{"compound": "calcium yttrium tungsten oxide (Ca2YWO6)", "space_group": "#12", "method": "r²SCAN+U", "largest spin moment within a sphere [μB]": 0.43}
{"compound": "cubic Cs2AgCrCl6", "method": "r²SCAN+U+rVV10", "largest spin moment within a sphere [μB]": 2.80}
{"compound": "niobium molybdenum oxide (NbMoO4)", "space_group": "#65", "method": "r²SCAN+U", "largest spin moment within a sphere [μB]": 1.70}
{"compound": "cesium rubidium mercury fluoride (CsRbHgF6)", "space_group": "#156", "method": "DFT-r2SCAN", "largest spin moment within a sphere [μB]": 0.57}
{"compound": "titanium aluminum antimonide (Ti5Al2Sb)", "space_group": "#140", "method": "DFT-r2SCAN", "largest spin moment within a sphere [μB]": 0.48, "best other order less best altermagnet [meV per magnetic atom]": -8.6}
{"compound": "MgMnF5", "space_group": "P21/c", "method": "r²SCAN+U", "largest spin moment within a sphere [μB]": 3.23, "mean spin splitting in the top 1 eV of filled states [eV]": 0.013, "mean spin splitting in the bottom 1 eV of empty states [eV]": 0.004, "best other order less best altermagnet [meV per magnetic atom]": -0.1}
{"compound": "CaCuNiF6", "space_group": "P42nm", "method": "r²SCAN+U", "largest spin moment within a sphere [μB]": 1.74, "mean spin splitting in the top 1 eV of filled states [eV]": 0.035, "mean spin splitting in the bottom 1 eV of empty states [eV]": 0.053, "best other order less best altermagnet [meV per magnetic atom]": 0.3}
{"compound": "Mn2Pd5As", "space_group": "Pbam", "method": "DFT-r2SCAN", "largest spin moment within a sphere [μB]": 4.25, "best other order less best altermagnet [meV per magnetic atom]": -12}
{"compound": "Rb2MnSiS4", "space_group": "#70", "method": "r²SCAN+rVV10", "largest spin moment within a sphere [μB]": 4.14}
{"compound": "vanadium iron germanide (V2FeGe)", "space_group": "#40", "method": "DFT-r2SCAN", "largest spin moment within a sphere [μB]": 2.11, "best other order less best altermagnet [meV per magnetic atom]": -146}
{"compound": "CaCr2(P2O7)2", "space_group": "#1", "method": "r²SCAN+U", "largest spin moment within a sphere [μB]": 2.43}
{"compound": "Y-Sc compound Y7Sc", "space_group": "#225", "method": "DFT-r2SCAN", "largest spin moment within a sphere [μB]": 0.84}
{"compound": "Hf-V-Ga compound HfVGa", "space_group": "#139", "method": "DFT-r2SCAN", "largest spin moment within a sphere [μB]": 1.49, "best other order less best altermagnet [meV per magnetic atom]": -13}
{"compound": "Li2Mn(HPO4)(PO4)", "space_group": "#4", "method": "r²SCAN+U", "largest spin moment within a sphere [μB]": 3.36, "best other order less best altermagnet [meV per magnetic atom]": -1.5}
{"compound": "CsTl2WBr8", "space_group": "P2/m", "method": "r²SCAN+U+rVV10", "largest spin moment within a sphere [μB]": 1.33}
{"compound": "VCrGeC", "space_group": "#164", "method": "DFT-r2SCAN", "largest spin moment within a sphere [μB]": 2.01}
{"compound": "lanthanum gadolinium sulfide (LaGdS3)", "space_group": "#62", "method": "DFT-r2SCAN", "largest spin moment within a sphere [μB]": 6.97, "best other order less best altermagnet [meV per magnetic atom]": -1.3}
{"compound": "La12Fe6Ge", "space_group": "Im-3", "method": "DFT-r2SCAN", "largest spin moment within a sphere [μB]": 2.39}
{"compound": "lithium scandium titanium sulfide (Li3Sc2TiS6)", "space_group": "#12", "method": "DFT-r2SCAN", "largest spin moment within a sphere [μB]": 0.74}
{"compound": "Mn-Cu-Al compound MnCu7Al4", "space_group": "#2", "method": "DFT-r2SCAN", "largest spin moment within a sphere [μB]": 3.58}
{"compound": "MnAsS", "space_group": "#14", "method": "DFT-r2SCAN", "largest spin moment within a sphere [μB]": 3.83, "best other order less best altermagnet [meV per magnetic atom]": -148}
{"compound": "radium lutetium americium oxide (Ra2LuAmO6)", "space_group": "#225", "method": "DFT-r2SCAN", "largest spin moment within a sphere [μB]": 3.99}
{"compound": "Ba2NiPoO6", "space_group": "#12", "method": "r²SCAN+U", "largest spin moment within a sphere [μB]": 1.65}
{"compound": "TlMnICl2", "space_group": "#11", "method": "r²SCAN+U+rVV10", "largest spin moment within a sphere [μB]": 4.33}